Compound & Space group & Functional & Result \\
\hline
TlNpF5 & Immm & r2SCAN+U & neptunium 5f occupation number per atom 3.7; centre of gravity of the occupied Np 5f states with respect to the top of the valence band -0.91 eV; fluorine 2p occupation number per atom 5.5; centre of gravity of the occupied F 2p states with respect to the top of the valence band -3.78 eV \\
tetragonal Ni$_5$Zn$_2$AlB$_2$ & P4/mbm, #127 & r²SCAN & boron 2p occupation number per atom 2.9; band center ε_2p − E$_F$ of occupied B states -5.08 eV \\
monoclinic ZrMnZn$_{11}$ & C2/m, #12 & r²SCAN & zirconium 4d occupation number per atom 3.8; band center ε_4d − E$_F$ of occupied Zr states -1.94 eV; manganese 3d occupation number per atom 5.9; band center ε_3d − E$_F$ of occupied Mn states -3.04 eV; zinc 3d occupation number per atom 10; band center ε_3d − E$_F$ of occupied Zn states -7.88 eV \\
triclinic Fe$_3$VSb$_2$(PO$_4$)$_6$ & P1, #1 & r2SCAN+U & iron 3d occupation number per atom 5.6; centre of gravity of the occupied Fe 3d states with respect to the top of the valence band -7.21 eV; vanadium 3d occupation number per atom 3.0; centre of gravity of the occupied V 3d states with respect to the top of the valence band -2.18 eV; antimony 5s occupation number per atom 1.7; centre of gravity of the occupied Sb 5s states with respect to the top of the valence band -7.51 eV \\
rhombohedral Sr$_3$N$_2$ (tristrontium dinitride) & R-3, #148 & r²SCAN & nitrogen 2p occupation number per atom 4.8; band center ε_2p − E$_F$ of occupied N states -0.75 eV \\
KCu2AsBr6 & R-3 & r2SCAN+rVV10 & potassium 3p occupation number per atom 6.0; centre of gravity of the occupied K 3p states with respect to the top of the valence band -13.34 eV; copper 3d occupation number per atom 9.8; centre of gravity of the occupied Cu 3d states with respect to the top of the valence band -0.77 eV; arsenic 4s occupation number per atom 2.0; centre of gravity of the occupied As 4s states with respect to the top of the valence band -10.38 eV \\
triclinic C$_{12}$H$_6$N$_2$O$_9$Re$_2$ & P-1, #2 & r2SCAN+rVV10 & nitrogen 2p occupation number per atom 3.8; centre of gravity of the occupied N 2p states with respect to the top of the valence band -5.84 eV; hydrogen 1s occupation number per atom 0.6; centre of gravity of the occupied H 1s states with respect to the top of the valence band -6.58 eV \\
monoclinic TiPd$_8$Sn$_2$ & C2/m, #12 & r²SCAN & titanium 3d occupation number per atom 2.6; band center ε_3d − E$_F$ of occupied Ti states -2.31 eV; palladium 4d occupation number per atom 9.3; band center ε_4d − E$_F$ of occupied Pd states -2.94 eV; tin 5s occupation number per atom 1.4; band center ε_5s − E$_F$ of occupied Sn states -7.98 eV \\
orthorhombic TcBr$_3$ (technetium(III) bromide) & Pmmn, #59 & r2SCAN+rVV10 & technetium 4d occupation number per atom 5.7; centre of gravity of the occupied Tc 4d states with respect to the top of the valence band -2.69 eV; bromine 4p occupation number per atom 5.2; centre of gravity of the occupied Br 4p states with respect to the top of the valence band -3.76 eV \\
tetragonal Ti$_4$NbNi$_4$P$_4$ & I4/m, #87 & r²SCAN & phosphorus 3p occupation number per atom 3.8; band center ε_3p − E$_F$ of occupied P states -5.03 eV \\
tetragonal Sr$_2$Ag$_4$AuZn$_3$ & P-4m2, #115 & r²SCAN & silver 4d occupation number per atom 9.9; band center ε_4d − E$_F$ of occupied Ag states -5.12 eV; gold 5d occupation number per atom 9.8; band center ε_5d − E$_F$ of occupied Au states -4.44 eV; zinc 3d occupation number per atom 10; band center ε_3d − E$_F$ of occupied Zn states -7.53 eV \\
tetragonal YbHf$_2$H$_7$ & I4mm, #107 & r²SCAN & ytterbium 5d occupation number per atom 1.9; band center ε_5d − E$_F$ of occupied Yb states -5.79 eV; ytterbium 4f occupation number per atom 13.8; band center ε_4f − E$_F$ of occupied Yb states -0.47 eV; hafnium 5d occupation number per atom 3.1; band center ε_5d − E$_F$ of occupied Hf states -4.06 eV \\
monoclinic MgIn$_3$Ga$_2$ & C2/m, #12 & r²SCAN & gallium 4p occupation number per atom 2.3; band center ε_4p − E$_F$ of occupied Ga states -3.59 eV \\
triclinic In$_6$GaSn & P-1, #2 & r²SCAN & indium 5s occupation number per atom 1.2; band center ε_5s − E$_F$ of occupied In states -4.81 eV; indium 5p occupation number per atom 1.7; band center ε_5p − E$_F$ of occupied In states -3.54 eV; gallium 4s occupation number per atom 1.3; band center ε_4s − E$_F$ of occupied Ga states -5.32 eV \\
monoclinic Cu$_7$Ag & C2/m, #12 & r²SCAN & copper 3d occupation number per atom 9.8; band center ε_3d − E$_F$ of occupied Cu states -2.91 eV; silver 4d occupation number per atom 9.8; band center ε_4d − E$_F$ of occupied Ag states -5.58 eV \\
orthorhombic Y$_3$Zn$_{11}$ & Immm, #71 & r²SCAN & yttrium 4d occupation number per atom 2.9; band center ε_4d − E$_F$ of occupied Y states -2.12 eV; zinc 3d occupation number per atom 10; band center ε_3d − E$_F$ of occupied Zn states -7.50 eV \\